Calculations on CaRhAs in I4/mmm with r2SCAN yield a calculated band gap of 0.00 eV. With r2SCAN, we obtain for SrMgPt2Sn in I-4m2 a calculated band gap in the presence of spin-orbit coupling of 0.00 eV. Calculations on GdAg2Si2 in I4/mmm with r2SCAN yield a mean Bader charge on gadolinium atoms of 1.61 e, a mean Bader charge on silver atoms of -0.36 e and a mean Bader charge on silicon atoms of -0.44 e. With r2SCAN, we obtain for BaPtAs2 in Cmcm a DOS at EF with SOC of 0.32 per eV per atom. Calculations on a body-centered cubic K(100)/tetragonal SrMoO4(001) junction with r2SCAN+rVV10 yield a shortest interfacial contact distance of 2.66 Å and an interfacial dipole energy of -1.20 eV. Calculations on ScOBr in Pmmn (calculated at 600 K) with r2SCAN+rVV10 yield a phonon frequency below which 50% of the heat is carried for a grain size of 100 nm of 151 cm-1 and a phonon frequency below which 90% of the heat is carried for a grain size of 100 nm of 474 cm-1. With HSE06, we obtain for Ru2Al11Pb in P1 (middle pair) (remark: doubtful: it includes the strain energy of another functional's geometry) a pairwise interaction energy ΔE_int (positive = repulsive) of -0.162 eV. Calculations on Ca_i diffusion in ordered Si0.5Ge0.5 in F-43m (ordered zinc-blende, doubly positive) with r2SCAN yield an energy barrier for three-dimensional migration of 1.54 eV.